{"formula": "monoclinic SrCdH₂O₂F₂", "sg": "Pm", "xc": "mTASK", "mean electron mass [electron masses]": 0.59}
{"formula": "trigonal Rb₃SrZn₂F₉", "sg": "P3̄m1", "xc": "r2SCAN", "mean electron mass [electron masses]": 0.50}
{"formula": "rhombohedral RbAgB₂Br₈", "sg": "R3̄", "xc": "r2SCAN+rVV10", "mean electron mass [electron masses]": 0.53}
{"formula": "Bi2ZnO6", "sg": "P-31m", "xc": "r2SCAN", "mean electron mass [electron masses]": 0.12}
{"formula": "monoclinic La₃CuSe₆", "sg": "P2₁/m", "xc": "r2SCAN+rVV10", "mean electron mass [electron masses]": 0.23}
{"formula": "monoclinic RbAmGeS₄", "sg": "P2₁", "xc": "r2SCAN+rVV10", "mean electron mass [electron masses]": 13.00}
{"formula": "Magnéli phase Ti6O11", "sg": "P-1", "xc": "r2SCAN+U", "mean electron mass [electron masses]": 6.50}
{"formula": "CuAgC4N6", "sg": "C2/m", "case": "1 + 1 superlattice", "xc": "r2SCAN+D3(BJ)", "mean electron mass [electron masses]": 0.39}
{"formula": "K4ReO5", "sg": "I4", "xc": "r2SCAN", "mean electron mass [electron masses]": 6.90}
{"formula": "Rb2Au2P2S6", "sg": "C2/m", "xc": "r2SCAN+rVV10", "mean electron mass [electron masses]": 0.35}
{"formula": "monoclinic AuInGeSe₂S₂", "sg": "C2", "xc": "GLLB-SC", "mean electron mass [electron masses]": 0.16}
{"formula": "rhombohedral Mg₂YbWO₆", "sg": "R3", "xc": "PBEsol", "mean electron mass [electron masses]": 1.78}